{"formula": "PtCoRuSi6", "sg": "I4mm", "xc": "MACE-MPA-0 (machine-learned potential)", "volume of the conventional unit cell [Å³]": 265.1, "number of formula units Z": 2, "volume per atom [Å³]": 14.73}
{"formula": "CoFe6Mn", "sg": "R-3m", "xc": "r2SCAN", "unit-cell volume (hexagonal axes, Z = 3) [Å³]": 287.5, "volume per atom [Å³]": 11.98}
{"formula": "CuAu-ordered AlGaN2", "xc": "PBE", "volume of the conventional unit cell [Å³]": 44.78, "number of atoms in the cell": 4}
{"formula": "Cs2LiAgBr3Cl", "sg": "P4mm", "xc": "MACE-MPA-0 (machine-learned potential)", "unit-cell volume [Å³]": 285.6, "number of atoms in the cell": 8}
{"formula": "SnGe7O16", "sg": "Pmmm", "xc": "HSE06", "unit cell volume (24 atoms) [Å³]": 230.9}
{"formula": "GaCr3O", "sg": "Pm-3m", "xc": "SevenNet-l3i5 (machine-learned potential)", "volume of the unit cell (5 atoms) [Å³]": 79.83}
{"formula": "Zr2BaSrO6", "sg": "Pmm2", "xc": "MACE-MPA-0 (machine-learned potential)", "unit cell volume [Å³]": 151.4, "number of formula units Z": 1}
{"formula": "Al4MoW3B4", "sg": "Imm2", "xc": "r2SCAN", "cell volume [Å³]": 277.0, "number of formula units Z": 2, "volume per atom [Å³]": 11.54}
{"formula": "silver sulphide", "sg": "P212121", "xc": "HSE06", "cell volume V [Å³]": 233.4, "number of formula units Z": 4}
{"formula": "Al2CaAs2", "sg": "P63/mmc", "xc": "optB88-vdW", "unit cell volume (Z = 2) [Å³]": 238.3}
{"formula": "RbNa2AsO4", "sg": "I222", "xc": "PBEsol", "cell volume [Å³]": 251.7, "number of formula units Z": 2}
{"formula": "VMoO3", "sg": "R3c", "xc": "r2SCAN+U", "unit cell volume (hexagonal axes) [Å³]": 331.8, "number of atoms in the cell": 30}
{"formula": "InTlCaN2", "sg": "Cm", "xc": "PET-OMat-S (machine-learned potential)", "unit-cell volume (10 atoms) [Å³]": 172.0, "volume per atom [Å³]": 17.20}
{"formula": "Sc3Y2N5", "sg": "C2/m", "xc": "PET-MAD-S 1.6 (machine-learned potential)", "unit cell volume [Å³]": 254.5, "number of atoms in the cell": 20}
{"formula": "HgO", "sg": "I4/mmm", "xc": "r2SCAN+rVV10", "unit cell volume [Å³]": 56.52, "number of formula units Z": 2}
{"formula": "GaIn3As3Sb", "sg": "R3m", "xc": "SG4", "unit cell volume (hexagonal axes) [Å³]": 677.0, "number of formula units Z": 3}